Calculated properties

With r2SCAN with HSE06 band edges, we obtain for a La_i center in LaZn3As3 (No. 62) (remark: further charges may be stable) a (+3/+2) level relative to the valence band maximum of 0.39 eV, a (+3/+2) level's depth below the conduction band minimum of 0.05 eV, a (+2/+1) level relative to the valence band maximum of 0.42 eV, a (+2/+1) level's depth below the conduction band minimum of 0.02 eV, a (+1/0) level relative to the valence band maximum of 0.44 eV and a (+1/0) level's depth below the conduction band minimum of 0.01 eV.
With hybrid DFT (HSE06), we obtain for a V_Hf center in zircon-type hafnium(IV) silicate (remark: the host may rearrange around v_Hf(+2); the host may rearrange around v_Hf(+1)) a (+2/+1) level relative to the valence band maximum of 0.71 eV and a (+2/+1) level's depth below the conduction band minimum of 6.53 eV.
Calculations on a H_i center in Y6MoO12 (No. 148) with r2SCAN with HSE06 band edges (remark: further charges may be stable) yield a (+1/0) level relative to the valence band maximum of 2.60 eV and a (+1/0) level's depth below the conduction band minimum of 1.04 eV.
With r2SCAN with HSE06 band edges, we obtain for Ge vacancy in ternary skutterudite Rh2Ge3Se3 (R-3) (site 18f at 0.01 0.17 0.84) (remark: further charges may be stable) a (-1/-2) level relative to the valence band maximum of 0.33 eV and a (-1/-2) level's depth below the conduction band minimum of 0.65 eV.
Calculations on a Zr_Sc center in Y5ScN6 (No. 12) with r2SCAN with HSE06 band edges (remark: further charges may be stable; Its formation energy is below zero at every Fermi level, so either the crystal takes up this defect in bulk, or a competing phase that would limit it isn't listed) yield a (+1/0) level relative to the valence band maximum of 1.07 eV and a (+1/0) level's depth below the conduction band minimum of 0.00 eV.
Calculations on a Mg_Cu center in Cu2GaAlSe4 (No. 121) with hybrid DFT (HSE06) yield a (+1/0) level relative to the valence band maximum of 1.35 eV and a (+1/0) level's depth below the conduction band minimum of 0.02 eV.
With r2SCAN with HSE06 band edges, we obtain for a H_i center in rutile magnesium difluoride (No. 136) (remark: further charges may be stable) a (+1/-1) level relative to the valence band maximum of 6.66 eV and a (+1/-1) level's depth below the conduction band minimum of 2.81 eV.
Calculations on Sn on Sb's site in orthorhombic BiSbSe3 (Pnma) with r2SCAN+rVV10 with HSE06 band edges (remark: further charges may be stable) yield a (+1/-1) level relative to the valence band maximum of 0.54 eV and a (+1/-1) level's depth below the conduction band minimum of 0.79 eV.
With hybrid DFT (HSE06), we obtain for the C_O-Ta_Hf complex in monoclinic hafnium(IV) oxide a (-1/-2) level relative to the valence band maximum of 5.52 eV and a (-1/-2) level's depth below the conduction band minimum of 0.16 eV.
With PBE0, we obtain for the Cl_O-N_O complex in baddeleyite (zirconium(IV) oxide) (remark: the host may rearrange around Cl_O–N_O(+2)) a (+3/+2) level relative to the valence band maximum of 2.16 eV and a (+2/0) level relative to the valence band maximum of 2.25 eV.
Calculations on a V_Ge center in ordered GeSe0.5S0.5 (No. 11) (on the 2e position, fractional coordinates 0.11, 0.25, 0.37) with r2SCAN+rVV10 with HSE06 band edges yield a (0/-1) level relative to the valence band maximum of 0.15 eV, a (0/-1) level's depth below the conduction band minimum of 1.39 eV, a (-1/-2) level relative to the valence band maximum of 0.22 eV and a (-1/-2) level's depth below the conduction band minimum of 1.32 eV.
Calculations on a V_Sn center in SnTa2O6 (No. 15) with r2SCAN with HSE06 band edges (remark: further charges may be stable) yield a (-1/-2) level relative to the valence band maximum of 0.62 eV and a (-1/-2) level's depth below the conduction band minimum of 2.42 eV.
Calculations on the Al_La-N_O complex in A-type lanthanum sesquioxide with hybrid DFT (HSE06) (remark: the host may rearrange around Al_La–N_O(+7); Al_La–N_O(+7) may not be converged; Al_La–N_O(+5) may not be converged) yield a (+7/+5) level relative to the valence band maximum of 0.55 eV and a (+7/+5) level's depth below the conduction band minimum of 4.76 eV.
Calculations on a Ti_Ta center in SrLaMgTaO6 (No. 7) with r2SCAN with HSE06 band edges yield a (0/-1) level relative to the valence band maximum of 1.20 eV, a (0/-1) level's depth below the conduction band minimum of 4.60 eV, a (-1/-2) level relative to the valence band maximum of 5.17 eV and a (-1/-2) level's depth below the conduction band minimum of 0.63 eV.
Calculations on a Sn_Y center in cubic yttrium sesquioxide (No. 206) (8a position with (x, y, z) = (0, 0, 0)) with DD-RSH-CAM yield a (+1/-1) level relative to the valence band maximum of 5.09 eV, a (+1/-1) level's depth below the conduction band minimum of 1.96 eV, a (-1/-2) level relative to the valence band maximum of 6.34 eV, a (-1/-2) level's depth below the conduction band minimum of 0.72 eV, a (-2/-3) level relative to the valence band maximum of 6.42 eV and a (-2/-3) level's depth below the conduction band minimum of 0.63 eV.
With hybrid DFT (HSE06), we obtain for interstitial O in Bi2GeO5 (Cmc21) (remark: further charges may be stable) a (+2/0) level relative to the valence band maximum of 0.70 eV, a (+2/0) level's depth below the conduction band minimum of 3.09 eV, a (0/-2) level relative to the valence band maximum of 1.47 eV and a (0/-2) level's depth below the conduction band minimum of 2.32 eV.
Calculations on a Cl_O center in ilmenite-type zinc metatitanate with hybrid DFT (HSE06) (remark: further charges may be stable) yield a (+1/0) level relative to the valence band maximum of 3.93 eV and a (+1/0) level's depth below the conduction band minimum of 0.95 eV.
With hybrid DFT (HSE06), we obtain for a Nb_Te center in tellurium(IV) oxide (No. 15) a (+1/-1) level relative to the valence band maximum of 2.03 eV, a (+1/-1) level's depth below the conduction band minimum of 1.74 eV, a (-1/-3) level relative to the valence band maximum of 3.51 eV and a (-1/-3) level's depth below the conduction band minimum of 0.26 eV.
With DD-RSH-CAM, we obtain for interstitial Y in Y6TeO12 (R-3) a (+3/+1) level relative to the valence band maximum of 3.52 eV and a (+3/+1) level's depth below the conduction band minimum of 2.75 eV.
Calculations on an O_i center in Bi2O2(SO4) (No. 15) with r2SCAN with HSE06 band edges yield a (+2/+1) level relative to the valence band maximum of 0.46 eV, a (+2/+1) level's depth below the conduction band minimum of 3.58 eV, a (+1/0) level relative to the valence band maximum of 0.58 eV, a (+1/0) level's depth below the conduction band minimum of 3.46 eV, a (0/-2) level relative to the valence band maximum of 1.77 eV and a (0/-2) level's depth below the conduction band minimum of 2.26 eV.
Calculations on a K_Ba center in Ba2Ge (No. 62) (4c (0.02, 0.25, 0.17)) with r2SCAN with HSE06 band edges yield a (0/-1) level relative to the valence band maximum of 0.01 eV and a (0/-1) level's depth below the conduction band minimum of 0.31 eV.
With r2SCAN with HSE06 band edges, we obtain for a V_Al center in AgCd2AlS4 (No. 121) (remark: further charges may be stable) a (+3/+2) level relative to the valence band maximum of 0.29 eV, a (+3/+2) level's depth below the conduction band minimum of 2.18 eV, a (+2/+1) level relative to the valence band maximum of 0.51 eV, a (+2/+1) level's depth below the conduction band minimum of 1.96 eV, a (+1/0) level relative to the valence band maximum of 0.81 eV and a (+1/0) level's depth below the conduction band minimum of 1.66 eV.
With hybrid DFT (HSE06), we obtain for the C_N-C_N complex in hexagonal boron nitride a (+1/0) level relative to the valence band maximum of 0.33 eV, a (+1/0) level's depth below the conduction band minimum of 5.22 eV, a (0/-1) level relative to the valence band maximum of 2.12 eV, a (0/-1) level's depth below the conduction band minimum of 3.43 eV, a (-1/-2) level relative to the valence band maximum of 3.82 eV and a (-1/-2) level's depth below the conduction band minimum of 1.73 eV.
Calculations on Sn on Bi's site in Bi3ScO6 (R-3) with hybrid DFT (HSE06) yield a (+1/-1) level relative to the valence band maximum of 2.18 eV and a (+1/-1) level's depth below the conduction band minimum of 1.28 eV.